{"formula": "RbHfAsS", "sg": "R3m", "xc": "DFT (r2SCAN)", "lowest energy change on exchanging the positions of two dissimilar atoms [eV]": 3.42}
{"formula": "D022 VAl3", "xc": "DFT (r2SCAN)", "lowest energy change on exchanging the positions of two dissimilar atoms [eV]": 3.04}
{"formula": "CuSbAs2", "sg": "I-42d", "xc": "r2SCAN+rVV10", "lowest energy change on exchanging the positions of two dissimilar atoms [eV]": 0.26}
{"formula": "TaCoPtZn", "sg": "F-43m", "case": "elements: metals", "xc": "DFT (r2SCAN)", "lowest energy change on exchanging the positions of two dissimilar atoms [eV]": 0.84}
{"formula": "RbAuPo", "sg": "Cmcm", "xc": "r2SCAN+rVV10", "remark": "another defect is cheaper", "lowest energy change on exchanging the positions of two dissimilar atoms [eV]": 1.31}
{"formula": "Ba4TiBi4", "sg": "P42/nmc", "case": "elements: metals", "xc": "r2SCAN+rVV10", "lowest energy change on exchanging the positions of two dissimilar atoms [eV]": 3.41}